Q: What does r²SCAN give for AlAsIn2Sb2 (I-4m2)?
A: The unit cell volume (12 atoms) is 371.7 Å³.

Task: estimate the rev-vdW-DF2 result for InGaSe2 (Cm).
Answer: unit cell volume 873.1 Å³, number of formula units Z 8 and volume per atom 27.28 Å³